Computed values

r2SCAN gives NaClF₅ [Cmcm] a principal EFG component Vzz at the Na site of 0.63 ×10²¹ V/m², an asymmetry parameter of the electric field gradient at Na of 0.65, a modulus of the sodium nuclear quadrupole coupling e²Qq/h of 1.59 MHz, a highest Na NQR frequency of 0.847 MHz, a principal EFG component Vzz at the Cl site of -47.1 ×10²¹ V/m² and an asymmetry parameter of the electric field gradient at Cl of 0.01.
r2SCAN predicts that Ba₂Pt₂Au [Immm] has a principal EFG component Vzz at the Ba site of -8.40 ×10²¹ V/m², an asymmetry parameter of the electric field gradient at Ba of 0.95, a modulus of the barium nuclear quadrupole coupling e²Qq/h of 47.9 MHz and a highest Ba NQR frequency of 27.3 MHz.
r2SCAN+rVV10 predicts that K₂Ag₂ThTe₄ [C2/m] has a principal EFG component Vzz at the K site of -0.31 ×10²¹ V/m², an asymmetry parameter of the electric field gradient at K of 0.53, a modulus of the potassium nuclear quadrupole coupling e²Qq/h of 0.450 MHz, a highest K NQR frequency of 0.235 MHz, a principal EFG component Vzz at the Ag site of 1.86 ×10²¹ V/m² and an asymmetry parameter of the electric field gradient at Ag of 0.47.
r2SCAN+rVV10 predicts that TlInGe₂Cl₈ [P-1] has a principal EFG component Vzz at the Tl site of 9.35 ×10²¹ V/m², an asymmetry parameter of the electric field gradient at Tl of 0.75, a principal EFG component Vzz at the In site of -20.7 ×10²¹ V/m², an asymmetry parameter of the electric field gradient at In of 0.13, a modulus of the indium nuclear quadrupole coupling e²Qq/h of 387 MHz and a highest In NQR frequency of 64.4 MHz.
r2SCAN predicts that CaAu₂Zn₅ [Immm] has a principal EFG component Vzz at the Ca site of 2.77 ×10²¹ V/m², an asymmetry parameter of the electric field gradient at Ca of 0.09, a modulus of the calcium nuclear quadrupole coupling e²Qq/h of 2.73 MHz and a highest Ca NQR frequency of 0.585 MHz.
r2SCAN+rVV10 gives C₁₄H₁₀Br₂HgN₄S₂ [C2/c] a principal EFG component Vzz at the S site of -22.6 ×10²¹ V/m², an asymmetry parameter of the electric field gradient at S of 0.79, a modulus of the sulfur nuclear quadrupole coupling e²Qq/h of 37.9 MHz, a highest S NQR frequency of 20.9 MHz, a principal EFG component Vzz at the Br site of 40.6 ×10²¹ V/m² and an asymmetry parameter of the electric field gradient at Br of 0.08.
r2SCAN gives EuSiTeO₆ [P312] a principal EFG component Vzz at the Te site of 3.44 ×10²¹ V/m², an asymmetry parameter of the electric field gradient at Te of 0.00, a principal EFG component Vzz at the O site of 9.68 ×10²¹ V/m², an asymmetry parameter of the electric field gradient at O of 0.72, a modulus of the oxygen nuclear quadrupole coupling e²Qq/h of 5.99 MHz and a highest O NQR frequency of 1.66 MHz.
r2SCAN+rVV10 predicts that C₄H₁₄MgN₂O₁₀P₂ [P2₁] has a principal EFG component Vzz at the Mg site of 0.60 ×10²¹ V/m², an asymmetry parameter of the electric field gradient at Mg of 0.85, a modulus of the magnesium nuclear quadrupole coupling e²Qq/h of 2.89 MHz and a highest Mg NQR frequency of 0.783 MHz.
r2SCAN gives Y₂Fe₂C₃ [C2/m] a principal EFG component Vzz at the Y site of 8.68 ×10²¹ V/m², an asymmetry parameter of the electric field gradient at Y of 0.07, a principal EFG component Vzz at the Fe site of -1.57 ×10²¹ V/m² and an asymmetry parameter of the electric field gradient at Fe of 0.50.
r2SCAN+U+rVV10 gives TlMoCl₆ [R-3m] a principal EFG component Vzz at the Tl site of -2.94 ×10²¹ V/m², an asymmetry parameter of the electric field gradient at Tl of 0.00, a principal EFG component Vzz at the Mo site of -14.9 ×10²¹ V/m², an asymmetry parameter of the electric field gradient at Mo of 0.00, a modulus of the molybdenum nuclear quadrupole coupling e²Qq/h of 7.90 MHz and a highest Mo NQR frequency of 2.37 MHz.
r2SCAN+rVV10 gives AgGaSnSe₄ [I-4] a principal EFG component Vzz at the Ag site of 2.53 ×10²¹ V/m², an asymmetry parameter of the electric field gradient at Ag of 0.00, a principal EFG component Vzz at the Ga site of -0.78 ×10²¹ V/m², an asymmetry parameter of the electric field gradient at Ga of 0.00, a modulus of the gallium nuclear quadrupole coupling e²Qq/h of 3.24 MHz and a highest Ga NQR frequency of 1.62 MHz.
r2SCAN+rVV10 predicts that WTe2 [C2/m] has a principal EFG component Vzz at the W site of -17.1 ×10²¹ V/m² and an asymmetry parameter of the electric field gradient at W of 0.78.